Computed values

Q: What does r²SCAN+U give for Fe1 O7 P2 (P21)?
A: The Curie-Weiss temperature θCW is -347 K.

Q: What does r²SCAN give for In1 La2 O6 Pd1 (P21/c)?
A: The Curie-Weiss temperature θCW is -26 K.

Task: estimate the r²SCAN result for Co1 K2 Pt2 S4 (C2/m).
Answer: Curie-Weiss temperature θCW -52 K

Q: What does r²SCAN give for TaV5Pt2 (P-4m2) (remark: With all its spins parallel, the crystal lies 38 meV per spin above this order in r2SCAN, which is far less than in the model. So its spins don't follow the model, and none of these values can be relied on)?
A: The Curie-Weiss temperature θCW is -532 K.

Task: estimate the r²SCAN result for NiAlIO6 (P42nm).
Answer: Curie-Weiss temperature θCW -41 K

Q: What does r²SCAN+U give for Ba2 Mn1 O7 Si2 (C2/c)?
A: The Curie-Weiss temperature θCW is -14 K.

Task: estimate the r²SCAN result for MnFeTe2 (P-4m2).
Answer: Curie-Weiss temperature θCW -1340 K

Q: What does r²SCAN+U+rVV10 give for Cl12 Cu5 Ni1 (C2/m)?
A: The Curie-Weiss temperature θCW is 25 K.

Q: What does r²SCAN give for Cr4ZnGaC2 (P-6m2)?
A: The Curie-Weiss temperature θCW is -564 K.

Task: estimate the r²SCAN+U+rVV10 result for Cl6 Cr1 Li1 Rb2 (P-3m1).
Answer: Curie-Weiss temperature θCW -8.6 K

Q: What does r²SCAN+U+rVV10 give for KYCrCl6 (C2/c)?
A: The Curie-Weiss temperature θCW is 1.0 K.

Task: estimate the r²SCAN result for B1 Gd3 O3 S3 (P-1).
Answer: Curie-Weiss temperature θCW -9.4 K

Q: What does r²SCAN give for Co3 N8 Sr8 (C2/m)?
A: The Curie-Weiss temperature θCW is -69 K.